crystal  symmetry  functional  remark  result
InCu₂AgSe₄  I4̄2m  PET-MAD-S 1.6 (machine-learned potential)  -  cell volume V 380.9 Å³; number of formula units Z 2
Pt₂SiGe₂  R3m  r2SCAN meta-GGA  -  conventional cell volume (hexagonal axes, 30 atoms) 625.3 Å³
Hf2Si3GeN8  Cm  SevenNet-l3i5 (machine-learned potential)  -  conventional cell volume 296.9 Å³; number of atoms in the cell 28
CrAgLi₄Cl₈  Cmmm  r2SCAN+U  -  unit cell volume 554.4 Å³; number of formula units Z 2
SnZn₄Ag₅  P4/mmm  r2SCAN meta-GGA  -  unit cell volume 168.5 Å³; number of formula units Z 1
NiAuO₂  R3̄m  BEEF-vdW  -  cell volume V (hexagonal axes) 144.3 Å³; number of atoms in the cell 12; volume per atom 12.03 Å³
CuMgCoO4  Imma  r2SCAN+U  -  unit cell volume (28 atoms) 274.4 Å³
Ra2MgUO6  R-3m  r2SCAN meta-GGA  -  unit cell volume (hexagonal axes) 960.6 Å³; number of atoms in the cell 60
Mg₅TeSe₃S  Cm  HSE06+D3  -  volume of the unit cell 397.2 Å³; number of formula units Z 2
Ga₂Au₂GdSr  P3̄m1  MACE-MPA-0 (machine-learned potential)  -  conventional cell volume (6 atoms) 142.8 Å³
Co3Al  Fm-3m  r2SCAN meta-GGA  -  volume of the unit cell 181.1 Å³; number of atoms in the cell 16; volume per atom 11.32 Å³
Hf2Br6Cl  P-1  vdW-DF-cx  -  unit cell volume 545.9 Å³; number of formula units Z 2; volume per atom 30.33 Å³
SnVGe  P3₂12  r2SCAN meta-GGA  -  volume of the unit cell 154.5 Å³; number of atoms in the cell 9
HgCs₄Te₂I₂  I4/mmm  r2SCAN+rVV10  -  volume of the unit cell 850.3 Å³; number of atoms in the cell 18
Na₂Rb₂SeTe  P4mm  DFT (PBEsol)  -  conventional cell volume (6 atoms) 200.2 Å³; volume per atom 33.36 Å³
ZnGeSi₂P₄  I4̄  DFT (PBEsol)  -  unit cell volume 305.7 Å³; number of atoms in the cell 16
Mg₂PbSnSe₂Te₂  P3m1  SCAN  -  unit cell volume (8 atoms) 254.0 Å³
AlCuTeSe  Cc  HSE06 hybrid DFT  -  volume of the unit cell 394.9 Å³; number of formula units Z 4
TiTa₃C₄  P4/mmm  DFT (PBE)  -  unit cell volume (8 atoms) 87.94 Å³; volume per atom 10.99 Å³
Ta3Nb4C2N5  R3m  MACE-MPA-0 (machine-learned potential)  -  volume of the conventional unit cell (hexagonal axes) 468.1 Å³; number of atoms in the cell 42
NdCo2P2  I4/mmm  r2SCAN meta-GGA  -  cell volume (10 atoms) 148.2 Å³
PdCsH  Cmcm  r2SCAN meta-GGA  -  unit cell volume 318.7 Å³; number of atoms in the cell 12
SrRbSb  P4/nmm  DFT (PBE)  -  unit-cell volume 279.9 Å³; number of formula units Z 2
Mg3ZnTe4  P63mc  PET-MAD-S 1.6 (machine-learned potential)  -  unit-cell volume 518.6 Å³; number of atoms in the cell 16; volume per atom 32.42 Å³
perovskite FeMn₂SbO₆  -  r2SCAN+U  -  unit cell volume (Z = 2) 216.6 Å³
Ta2Zr2GeSi  P4mm  optB88-vdW  -  unit cell volume 109.2 Å³; number of formula units Z 1; volume per atom 18.20 Å³
Mn₂C  I4/mcm  HSE06 hybrid DFT  doubtful: it relaxed to a cell whose proportions differ from the given one's by over 8%  unit-cell volume (12 atoms) 131.7 Å³
zinc blende InN  -  PET-OMAD-S+D3(BJ) (machine-learned potential)  -  unit cell volume 121.9 Å³; number of atoms in the cell 8; volume per atom 15.24 Å³
In₄CdP₄Se  R3m  r2SCAN meta-GGA  -  unit cell volume (hexagonal axes) 789.6 Å³; number of atoms in the cell 30
Rb2Li2ZrS4  P1  MACE-MPA-0 (machine-learned potential)  -  cell volume V 513.5 Å³; number of atoms in the cell 18; volume per atom 28.53 Å³
Mo₆NdSe₈  R3̄  DFT (PBEsol)  -  unit cell volume (hexagonal axes, Z = 3) 900.5 Å³
Al₂Cs₃H₉  P6₃/mmc  r2SCANh  -  volume of the conventional unit cell (Z = 2) 502.6 Å³; volume per atom 17.95 Å³